Q: What does r2SCANh give for ScInTe3 (space group Cmc21, No. 36)?
A: The volume of the unit cell (Z = 4) is 686.0 Å³ and the volume per atom is 34.30 Å³.

Task: estimate the PET-MAD-S 1.6 (machine-learned potential) result for Ba2IrAuGe (space group P4/nmm, No. 129).
Answer: volume of the unit cell (10 atoms) 306.9 Å³

Q: What does PBEsol give for SrCuGe (space group P63/mmc)?
A: The volume of the unit cell is 136.2 Å³, the number of atoms in the cell is 6 and the volume per atom is 22.70 Å³.

Q: What does r2SCAN+rVV10 give for α-AgSbS2 (space group C2/c, No. 15)?
A: The volume of the unit cell is 743.4 Å³ and the number of atoms in the cell is 32.

Task: estimate the PET-OMat-S+D3(BJ) (machine-learned potential) result for K3InCl6 (space group Fm-3m).
Answer: volume of the unit cell (Z = 4) 1267 Å³

Task: estimate the r2SCAN+rVV10 result for Y3S4 (space group I-43d, No. 220).
Answer: volume of the unit cell (28 atoms) 570.6 Å³

Q: What does r2SCAN give for ordered In0.25Al0.25Ga0.5As (space group P-42m, No. 111)?
A: The volume of the unit cell is 193.1 Å³ and the number of atoms in the cell is 8.

Q: What does SevenNet-l3i5 (machine-learned potential) give for Mn2Fe5Pd3 (space group P2/m, No. 10)?
A: The volume of the unit cell (10 atoms) is 127.4 Å³.

Task: estimate the PBEsol result for NbMoN2 (space group P-3m1).
Answer: volume of the unit cell 40.72 Å³ and number of formula units Z 1

Task: estimate the PBEsol result for Ti2HfMoC4 (space group C2/m, No. 12).
Answer: volume of the unit cell (16 atoms) 167.6 Å³

Task: estimate the r2SCAN result for La2Au (space group Immm, No. 71).
Answer: volume of the unit cell (6 atoms) 195.6 Å³

Task: estimate the r2SCAN+D4 result for NSF (space group P1, No. 1).
Answer: volume of the unit cell 264.4 Å³ and number of atoms in the cell 15